Task: estimate the r²SCAN result for Ti3CP [#63].
Answer: ΔE_hull 0.0 meV/atom, cohesive energy per atom 6.16 eV/atom, total density of states (TDOS) at EF 0.45 per eV per atom, unenhanced Sommerfeld coefficient γ 5.35 mJ/(mol K²) and ρ_calc 4.75 g/cm^3

Task: estimate the r²SCAN result for intermetallic Ni5Pd12Pt [#12].
Answer: ΔE_hull 41 meV/atom, cohesive energy per atom 4.34 eV/atom, total density of states (TDOS) at EF 0.79 per eV per atom, unenhanced Sommerfeld coefficient γ 33.5 mJ/(mol K²), ρ_calc 11.61 g/cm^3 and spin-orbit-corrected formation energy per atom 0.006 eV/atom